Simulation summary

Bi₂Ni₄ZrHf₂Sb₂ (space group I-42m, #121), at 300 K by r2SCAN meta-GGA -> lattice thermal conductivity (kL) 7.4 W m-1 K-1, κL (isotopically pure) 7.5 W m-1 K-1, κ_lat (grain size 100 nm) 3.9 W m-1 K-1, phonon thermal diffusivity Dph 3.9 mm²/s, volumetric specific heat at constant volume 1.91 MJ/(m³ K), heat-capacity-weighted anharmonic linewidth (% of frequency) 0.72
K2Cl3F6 (space group P-1) by r2SCAN meta-GGA -> potassium electric field gradient (Vzz) -1.48 ×10²¹ V/m², electric field gradient asymmetry η at the potassium nucleus 0.35, modulus of the potassium nuclear quadrupole coupling e²Qq/h 2.15 MHz, highest nuclear quadrupole resonance frequency of potassium 1.10 MHz
BiBa₂I (space group R-3m, #166) by HSE06 hybrid DFT -> calculated direct gap Eg,dir 1.570 eV, orientationally averaged effective hole mass (harmonic average) 0.555 m_0
Sc₂TeSe₂ (space group Immm, #71), Scᵢ by r2SCAN+rVV10 with HSE06 band edges (remark: further charges may be stable) -> (3+/2+) thermodynamic transition level above the valence band edge 1.08 eV, (3+/2+) thermodynamic transition level below the conduction band edge 0.25 eV, (2+/1+) thermodynamic transition level above the valence band edge 1.27 eV, (2+/1+) thermodynamic transition level below the conduction band edge 0.07 eV
InAuSm (space group P-62m, #189) by r2SCAN meta-GGA -> N(EF) 0.41 per eV per atom
InTlI₂ (space group Amm2, #38) by r2SCAN+rVV10 shifted to the HSE06 gap -> static refractive index n(0) 2.74, high-frequency relative permittivity 7.52, refractive index at 589 nm 3.22, static electronic birefringence 0.133, birefringence at a wavelength of 589 nm 0.354, direct absorption edge (α = 1 μm⁻¹) 2.01 eV
ScSiSe₃ (space group R-3, #148) by r2SCAN+rVV10 -> selenium electric field gradient (Vzz) 23.1 ×10²¹ V/m², electric field gradient asymmetry η at the selenium nucleus 0.03
Na₂Mn₂(C₂O₄)(SO₃)₂·2H₂O (space group C2/c, #15) by r2SCAN+U+rVV10 -> modulus of the manganese nuclear quadrupole coupling e²Qq/h 17.3 MHz, highest nuclear quadrupole resonance frequency of manganese 5.08 MHz, carbon electric field gradient (Vzz) 3.73 ×10²¹ V/m², electric field gradient asymmetry η at the carbon nucleus 0.28, sulfur electric field gradient (Vzz) -21.3 ×10²¹ V/m², electric field gradient asymmetry η at the sulfur nucleus 0.07
NaUO4 (space group R-3m) by r2SCAN meta-GGA -> lowest zone-centre optic mode frequency (negative when imaginary) 123.7 1/cm
PdCo₂Zr (space group P4/mmm, #123) by r2SCAN + SOC -> magnetocrystalline anisotropy constant 1.56 MJ/m³, magnetocrystalline anisotropy (MCA) 0.28 meV per magnetic atom, anisotropy field 11 T, magnetic hardness parameter 3.81, theoretical (BH)_max 27 kJ/m³, total spin magnetisation (μ₀M_spin) 0.37 T
Ni₃Sm₂Si₅ (space group Ibam, #72) by r2SCAN meta-GGA -> volume per atom 15.3 Å³ per atom
ZrBiO₄ (space group Cmmm, #65) by r2SCAN meta-GGA -> average Bader charge of Bi 2.29 e, average Bader charge of Zr 2.69 e, average Bader charge of O -1.25 e
Ca3PdAl3Ge2 (space group P-62m) by r2SCAN meta-GGA -> N(EF) 0.33 per eV per atom
Fe₅Hf (space group F-43m, #216) by r2SCAN meta-GGA -> magnetic moment per atom 1.95 μB/atom
Ta2Au (space group I4/mcm), on the lattice of Zr2Au by r2SCAN meta-GGA -> product of resistivity and electron mean free path along the c direction 9.942 10⁻¹⁶ Ω m²
Cu₂V₀.₅As₁.₅O₇ (space group C2/c, #15), random solid solution by HSE06 hybrid DFT -> calculated Eg 3.70 eV
Cs4TlMn3Br12 (space group Im-3m) by r2SCAN+U+rVV10 -> E above hull 36 meV per atom, theoretical density 4.71 g/cm^3, heat of formation with spin-orbit effects included -1.512 eV atom⁻¹
Cu2CdSiTeS3 (space group Cm) by HSE06 hybrid DFT -> calculated Eg 1.74 eV
CrVP₂ (space group Pmc2₁, #26) by r2SCAN meta-GGA -> G-modulus 100 GPa, Young's modulus E 228 GPa, Poisson's ratio σ 0.13, theoretical density 4.84 g/cm^3, K 103 GPa, universal anisotropy index A^U 0.57
Ta₄N₅(001) on Ni₃Si(100) by r2SCAN+rVV10 -> interface separation energy 3.51 J/m^2, shortest distance across the interface 1.93 Å, contact potential difference -2.09 eV
Ca₃Ge₂P₄ (space group P2₁/c, #14), Hᵢ by r2SCAN with HSE06 band edges -> (1+/1-) thermodynamic transition level above the valence band edge 1.11 eV, (1+/1-) thermodynamic transition level below the conduction band edge 0.26 eV
CdAl₂Ga₆Pd₆ (space group R-3, #148) by MACE-MPA-0 (machine-learned potential) -> volume per atom 17.1 Å³ per atom
BiHf₃ (space group Cmcm, #63) by r2SCAN meta-GGA -> 5d-projected local density of states at the Fermi level per eV per hafnium atom 0.95, 6s-projected local density of states at the Fermi level per eV per bismuth atom 0.023, 6p-projected local density of states at the Fermi level per eV per bismuth atom 0.16
Na2ZnFeF6 (space group Amm2), 2 + 2 superlattice by r2SCAN-L -> magnetic moment per atom 0.40 μB/atom